First-principles data

BaAgVS4 [No. 11], mobile holes (h⁺) by r²SCAN + spin-orbit coupling (remark: The undoped crystal's own electrons and holes change the coefficient by 10 μV/K or more up to 10¹⁸ per cm³ at 900 K, and the second set's often at heavier doping and lower temperature too. Those values hang on the gap, and on giving electrons and holes the same relaxation time. r2SCAN usually makes a gap too narrow) -> thermoelectric power at room temperature and a carrier density of 1e+18 cm⁻³ 606 μV/K, thermoelectric power at room temperature and a carrier density of 1e+19 cm⁻³ 409 μV/K, thermoelectric power at room temperature and a carrier density of 1e+20 cm⁻³ 220 μV/K, thermoelectric power at room temperature and a carrier density of 1e+21 cm⁻³ 77 μV/K
Ag2CdSnTe4 [No. 121], conduction electrons by HSE06 + spin-orbit coupling -> thermoelectric power at room temperature and a carrier density of 1e+18 cm⁻³ -164 μV/K, thermoelectric power at room temperature and a carrier density of 1e+19 cm⁻³ -73 μV/K, thermoelectric power at room temperature and a carrier density of 1e+20 cm⁻³ -56 μV/K
beta-LiAl [No. 227], conduction electrons by HSE06 + spin-orbit coupling -> thermoelectric power at room temperature and a carrier density of 1e+18 cm⁻³ -15 μV/K, thermoelectric power at room temperature and a carrier density of 1e+19 cm⁻³ -15 μV/K, thermoelectric power at room temperature and a carrier density of 1e+20 cm⁻³ -18 μV/K, thermoelectric power at room temperature and a carrier density of 1e+21 cm⁻³ -29 μV/K
Ba5Bi2O2 [No. 123], conduction electrons by HSE06 + spin-orbit coupling -> thermoelectric power at room temperature and a carrier density of 1e+18 cm⁻³ -297 μV/K, thermoelectric power at room temperature and a carrier density of 1e+19 cm⁻³ -140 μV/K, thermoelectric power at room temperature and a carrier density of 1e+20 cm⁻³ -42 μV/K
Cu2SnS3 [No. 36], mobile holes (h⁺) by r²SCAN + spin-orbit coupling (remark: The undoped crystal's own electrons and holes change the coefficient by 10 μV/K or more up to 10¹⁹ per cm³ at 300 K, up to 10²⁰ at 600 K and up to 10²⁰ at 900 K, and the second set's often at heavier doping and lower temperature too. Those values, of which some even have their sign reversed, hang on the gap, and on giving electrons and holes the same relaxation time. r2SCAN usually makes a gap too narrow. HSE06 gives these bands a gap of 0.70 eV) -> thermoelectric power at room temperature and a carrier density of 1e+18 cm⁻³ -70 μV/K, thermoelectric power at room temperature and a carrier density of 1e+19 cm⁻³ 138 μV/K, thermoelectric power at room temperature and a carrier density of 1e+20 cm⁻³ 190 μV/K, thermoelectric power at room temperature and a carrier density of 1e+21 cm⁻³ 83 μV/K
MgHg2Te3 [No. 36], mobile holes (h⁺) by HSE06 + spin-orbit coupling -> thermoelectric power at room temperature and a carrier density of 1e+18 cm⁻³ 430 μV/K, thermoelectric power at room temperature and a carrier density of 1e+19 cm⁻³ 250 μV/K, thermoelectric power at room temperature and a carrier density of 1e+20 cm⁻³ 111 μV/K, thermoelectric power at room temperature and a carrier density of 1e+21 cm⁻³ 29 μV/K
CaCu2Ge2 [No. 139], conduction electrons by r²SCAN + spin-orbit coupling (remark: The undoped crystal's own electrons and holes change the coefficient by 10 μV/K or more up to 10²¹ per cm³ at 300 K, up to 10²¹ at 600 K and up to 10²¹ at 900 K, and the second set's often at heavier doping and lower temperature too. Those values, of which some even have their sign reversed, hang on the overlap, and on giving electrons and holes the same relaxation time. r2SCAN can close a real gap) -> thermoelectric power at room temperature and a carrier density of 1e+18 cm⁻³ 2 μV/K, thermoelectric power at room temperature and a carrier density of 1e+19 cm⁻³ 2 μV/K, thermoelectric power at room temperature and a carrier density of 1e+20 cm⁻³ 2 μV/K, thermoelectric power at room temperature and a carrier density of 1e+21 cm⁻³ 2 μV/K
AgBiSnS3 [No. 11], mobile holes (h⁺) by r²SCAN + spin-orbit coupling (remark: The undoped crystal's own electrons and holes change the coefficient by 10 μV/K or more up to 10¹⁸ per cm³ at 900 K, and the second set's often at heavier doping and lower temperature too. Those values hang on the gap, and on giving electrons and holes the same relaxation time. r2SCAN usually makes a gap too narrow. HSE06 gives these bands a gap of 1.23 eV) -> thermoelectric power at room temperature and a carrier density of 1e+18 cm⁻³ 510 μV/K, thermoelectric power at room temperature and a carrier density of 1e+19 cm⁻³ 315 μV/K, thermoelectric power at room temperature and a carrier density of 1e+20 cm⁻³ 142 μV/K, thermoelectric power at room temperature and a carrier density of 1e+21 cm⁻³ 44 μV/K